First-principles data

| crystal | space group | method | result |
|---|---|---|---|
| La3Al5O12 garnet | - | r²SCAN | avg. Bader vol. (La) 17.1 Å3; avg. Bader vol. (Al) 3.5 Å3; avg. Bader vol. (O) 14.1 Å3 |
| Y2HfIr4Ga3 | #115 | r²SCAN | avg. Bader vol. (Y) 15.4 Å3; avg. Bader vol. (Hf) 14.3 Å3; avg. Bader vol. (Ir) 25.0 Å3; avg. Bader vol. (Ga) 14.1 Å3 |
| Na5CoO2Te | P4/mmm | r²SCAN | avg. Bader vol. (Na) 10.1 Å3; avg. Bader vol. (Co) 36.4 Å3; avg. Bader vol. (O) 18.9 Å3; avg. Bader vol. (Te) 59.1 Å3 |
| La3In2Ga2 | C2/m | r²SCAN | avg. Bader vol. (La) 26.8 Å3; avg. Bader vol. (In) 35.8 Å3; avg. Bader vol. (Ga) 25.2 Å3 |
| Ca2LaAu2 | #59 | r²SCAN | avg. Bader vol. (Ca) 16.9 Å3; avg. Bader vol. (La) 25.9 Å3; avg. Bader vol. (Au) 43.1 Å3 |
| Y2RuIr | #225 | r²SCAN | avg. Bader vol. (Y) 13.9 Å3; avg. Bader vol. (Ru) 23.6 Å3; avg. Bader vol. (Ir) 27.3 Å3 |
| HfTaCo | #69 | r²SCAN | avg. Bader vol. (Hf) 15.1 Å3; avg. Bader vol. (Ta) 18.0 Å3; avg. Bader vol. (Co) 15.8 Å3 |
| BaScSb | I4/mmm | r²SCAN+rVV10 | avg. Bader vol. (Ba) 31.7 Å3; avg. Bader vol. (Sc) 19.4 Å3; avg. Bader vol. (Sb) 46.8 Å3 |
| Na8CmSi6O18 | #166 | r²SCAN | avg. Bader vol. (Na) 8.7 Å3; Bader basin volume averaged over Cm sites 15.5 Å3; avg. Bader vol. (Si) 2.8 Å3; avg. Bader vol. (O) 17.7 Å3 |
| shandite-type Pd3Tl2S2 | - | r²SCAN | avg. Bader vol. (Pd) 17.2 Å3; avg. Bader vol. (Tl) 23.1 Å3; avg. Bader vol. (S) 21.8 Å3 |
| Mo3Rh5 | Amm2 | r²SCAN | avg. Bader vol. (Mo) 13.1 Å3; avg. Bader vol. (Rh) 14.9 Å3 |
| Zr4Ni2Ga5 | #10 | r²SCAN | avg. Bader vol. (Zr) 14.9 Å3; avg. Bader vol. (Ni) 15.9 Å3; avg. Bader vol. (Ga) 19.7 Å3 |